{"compound": "RbVCl3", "space_group": "P63/mmc, #194", "method": "mBEEF", "remark": "not the ground state", "magnetic moment [μB per formula unit]": 3.0}
{"compound": "PdPtSi2", "space_group": "P21/m, #11", "method": "r2SCAN meta-GGA", "magnetic moment [μB per formula unit]": 0.00}
{"compound": "Ga2Se5", "space_group": "C2", "method": "HSE06 hybrid DFT", "magnetic moment [μB per formula unit]": 0.00}
{"compound": "CaCo3Si2", "space_group": "Imma, #74", "method": "r2SCAN meta-GGA", "magnetic moment [μB per formula unit]": 0.00}
{"compound": "PdSe5", "space_group": "P-1, #2", "method": "r2SCAN+rVV10", "magnetic moment [μB per formula unit]": 0.00}
{"compound": "MnSTe", "space_group": "P-6m2, #187", "method": "rev-vdW-DF2", "remark": "not the ground state; doubtful: it relaxed to a cell whose proportions differ from the given one's by over 8%", "magnetic moment [μB per formula unit]": 1.19}
{"compound": "UHSBr", "space_group": "R3m, #160", "method": "r2SCAN+rVV10", "magnetic moment [μB per formula unit]": 2.0}
{"compound": "ZrNbSn", "space_group": "P63/mmc, #194", "method": "r2SCAN meta-GGA", "magnetic moment [μB per formula unit]": 0.00}
{"compound": "RaTe", "space_group": "P63/mmc, #194", "method": "r2SCAN+rVV10", "magnetic moment [μB per formula unit]": 0.00}
{"compound": "Cs2KCrBr6", "space_group": "Fm-3m, #225", "method": "r2SCAN+U+rVV10", "magnetic moment [μB per formula unit]": 0.00}
{"compound": "NiO", "space_group": "R-3m, #166", "method": "DFT (PBE)", "magnetic moment [μB per formula unit]": 0.00}
{"compound": "Lu3S4", "space_group": "I4/mmm", "method": "r2SCAN meta-GGA", "magnetic moment [μB per formula unit]": 0.00}
{"compound": "MgGa2GeN4", "space_group": "Pnma, #62", "method": "r2SCAN meta-GGA", "magnetic moment [μB per formula unit]": 0.00}
{"compound": "KNiIr2S6", "space_group": "P-31m, #162", "method": "r2SCAN meta-GGA", "remark": "the magnetic order is undecided", "magnetic moment [μB per formula unit]": 0.99}
{"compound": "La2Ac3Sb3As", "space_group": "P63/mcm, #193", "method": "r2SCAN meta-GGA", "magnetic moment [μB per formula unit]": 2.70}
{"compound": "ThHfAs", "space_group": "I4/mmm, #139", "method": "r2SCAN meta-GGA", "magnetic moment [μB per formula unit]": 0.00}